Task: estimate the r2SCAN+rVV10 result for the indium–tellurium anti-site defect pair in rock-salt indium monotelluride (charge: 0).
Answer: E$_{f}$ (close antisite pair) 1.39 eV

Task: estimate the GGA-PBEsol result for SrLuZn2Si2 [P-3m1].
Answer: bulk modulus K 72 GPa

Task: estimate the r2SCAN+U result for Cu$_{2}$CoFe$_{3}$P$_{6}$O$_{24}$ [R3].
Answer: saturation magnetisation μ_0M_s 0.027 T

Q: What does r²SCAN give for NiPt8Ga2 [C2/m]?
A: The nickel 3d density of states at the Fermi energy per eV per nickel atom is 0.86, the platinum 5d density of states at the Fermi energy per eV per platinum atom is 0.77, the gallium 4s density of states at the Fermi energy per eV per gallium atom is 0.052 and the gallium 4p density of states at the Fermi energy per eV per gallium atom is 0.17.

Q: What does HSE give for BeCu$_{2}$SiSe$_{2}$S$_{2}$ [Pc]?
A: The calculated bandgap energy is 2.92 eV.

Task: estimate the PET-OMat-S (machine-learned potential) result for MgMnSe2 [P4/mmm] (3 + 3 superlattice) (remark: not the ground state).
Answer: mean atomic volume 20.6 Å^3/atom

Task: estimate the r²SCAN result for Cu$_{6}$Pd$_{2}$Ni [C2/m].
Answer: ΔH$_{f}$ -0.05 eV atom⁻¹

Task: estimate the HSE result for CaTeO4 [Pbcn].
Answer: calculated minimum vertical gap between the valence and conduction bands 4.41 eV